Simulation summary

Formula & Symmetry & Theory & Result \\
\hline
Fr₂SbF₈ & C2/m & r2SCAN + SOC & anisotropy constant K 0.061 MJ/m³; MCA energy 0.052 meV per magnetic atom \\
CoPdAu & P4/nmm & r2SCAN + SOC & anisotropy constant K 1.05 MJ/m³; MCA energy 0.29 meV per magnetic atom; magnetocrystalline anisotropy field μ₀H_A 4.5 T; magnetic hardness parameter κ 1.97; theoretical (BH)_max 68 kJ/m³; net spin magnetization 0.58 T \\
Mg₂MnTaO₆ & P1 & r2SCAN + SOC & anisotropy constant K 1.21 MJ/m³; MCA energy 0.80 meV per magnetic atom; magnetocrystalline anisotropy field μ₀H_A 6.9 T; magnetic hardness parameter κ 2.81; theoretical (BH)_max 38 kJ/m³; net spin magnetization 0.44 T \\
CuTi2S4 & R-3m & r2SCAN + SOC & anisotropy constant K 0.020 MJ/m³; MCA energy 0.0088 meV per magnetic atom; net spin magnetization 0.09 T \\
MgCrV₃S₈ & R3m & r2SCAN + SOC & anisotropy constant K -0.064 MJ/m³; MCA energy -0.024 meV per magnetic atom; net spin magnetization 0.34 T \\
CrPd₉Cu₂ & P4/mmm & r2SCAN + SOC & anisotropy constant K -0.35 MJ/m³; MCA energy -0.37 meV per magnetic atom \\
RaMn₂F₆ & P-31m & r2SCAN + SOC & anisotropy constant K -0.13 MJ/m³; MCA energy -0.064 meV per magnetic atom; net spin magnetization 0.75 T \\
NiPt₂ & P2₁/c & r2SCAN + SOC & anisotropy constant K 5.61 MJ/m³; MCA energy 1.5 meV per magnetic atom; magnetocrystalline anisotropy field μ₀H_A 32 T; magnetic hardness parameter κ 5.94; theoretical (BH)_max 40 kJ/m³; net spin magnetization 0.45 T \\